First-principles data

Rh5Be6Zn (space group Immm) was studied in r2SCAN meta-GGA, where its formation energy from the elements equals -0.65 eV atom⁻¹. Within r²SCAN+U, CaMn3Sn4O12 (space group Im-3) is found to have a formation energy from the elements of -2.08 eV atom⁻¹. Within r2SCAN meta-GGA, ordered Sr0.25Ca0.75Mg2 (space group R3m) is found to have a ⟨q_Bader⟩(Sr) of 1.17 e, a ⟨q_Bader⟩(Ca) of 1.25 e and a ⟨q_Bader⟩(Mg) of -0.62 e. Ca3Ta2Nb4O12 (space group Pmm2) was studied in r2SCAN meta-GGA, where its calculated density equals 6.59 g/cc, its signed distance to the hull of all other phases (positive above) equals 16 meV atom⁻¹ and its cohesive energy per atom equals 6.82 eV atom⁻¹. Na2HgF6 (space group Pnnm) was studied in r2SCAN meta-GGA, where its Hg local moment equals 0.58 μ_B. Er2Ni2Pb (space group Cmmm) was studied in r2SCAN meta-GGA (remark: 4f levels left out), where its calculated SOC-corrected band gap equals 0.00 eV. Within r²SCAN + spin-orbit coupling, SrCrF4 (space group I4/mcm) is found to have a MAE per unit volume of -0.38 MJ/m³, a magnetic anisotropy energy (MAE) of -0.21 meV per magnetic atom and a spin contribution to the magnetization of 0.53 T. Within HSE06 hybrid DFT, a Ni substitutional on Al in a-Al3NO3 (mean across sites) (remark: this method failed its lab check in oxides; a learned potential made the glass) is found to have a (0/-) charge transition level above the VBM of 1.61 eV and a (0/-) charge transition level below the CBM of 2.96 eV.